DFT results

1. AlMoC2 (P-6m2): PET-OMat-S (machine-learned potential) cell volume (Z = 1) 46.58 Å³
2. monoclinic ordered TaW$_{0.25}$Mo$_{0.75}$ (C2/m): r2SCAN unit-cell volume 534.9 Å³, number of atoms in the cell 32
3. AgCu3Zn4 (P4/mmm): LDA volume of the conventional unit cell (8 atoms) 99.70 Å³
4. 1T-platinum(IV) sulfide (P-3m1): GFN1-xTB (tight binding) volume of the conventional unit cell 48.21 Å³, number of atoms in the cell 3
5. monoclinic ordered Hg$_{0.6}$Zn$_{0.4}$Se (Cm): Stillinger-Weber (force field) cell volume V 517.0 Å³, number of atoms in the cell 20, volume per atom 25.85 Å³
6. cubic tungsten trisulphide (Pm-3m): rSCAN unit cell volume (Z = 1) 101.3 Å³
7. wurtzite manganese(II) telluride (P6$_{3}$mc): r2SCAN+rVV10 unit cell volume (Z = 2) 123.8 Å³
8. monoclinic Ni$_{4}$Pt$_{3}$Co (C2/m): r2SCAN conventional cell volume (Z = 2) 204.0 Å³, volume per atom 12.75 Å³
9. orthorhombic Fe$_{5}$MnV$_{6}$ (Immm): r2SCAN unit cell volume (24 atoms) 309.4 Å³, volume per atom 12.89 Å³
10. YCuOTe (P4/nmm): r2SCAN unit-cell volume (8 atoms) 148.9 Å³
11. Tl4PbI6 (P4/mnc): r2SCAN+rVV10 volume of the unit cell 846.8 Å³, number of formula units Z 2
12. Mg2B2O5 (P-1): HSE06 unit cell volume 171.4 Å³, number of formula units Z 2
13. orthorhombic lithium thiogermanate (Pnma): PBE+D3 volume of the unit cell 638.3 Å³, number of atoms in the cell 36
14. rhombohedral SnSiGeC (R3m): PBE cell volume (hexagonal axes, 12 atoms) 228.2 Å³
15. HgF2 (Fm-3m): PBE0 unit cell volume 172.0 Å³, number of atoms in the cell 12
16. SrSnO2S (P4/mmm): SevenNet-0 (machine-learned potential) volume of the unit cell (Z = 1) 86.76 Å³